Calculated properties

Formula  Symmetry  Case  Theory  Result
zinc titanium oxide (Zn2Ti3O8)  C2/m  p-type conduction  HSE06 + spin-orbit coupling  S (300 K, doping 1e+18 cm⁻³) 672 uV/K; S (300 K, doping 1e+19 cm⁻³) 474 uV/K; S (300 K, doping 1e+20 cm⁻³) 283 uV/K; S (300 K, doping 1e+21 cm⁻³) 129 uV/K
silver gold chloride (AgAuCl4)  C2/c  n-type carriers  HSE06 + spin-orbit coupling  S (600 K, doping 1e+18 cm⁻³) -617 uV/K; S (600 K, doping 1e+19 cm⁻³) -419 uV/K; S (600 K, doping 1e+20 cm⁻³) -227 uV/K; S (600 K, doping 1e+21 cm⁻³) -74 uV/K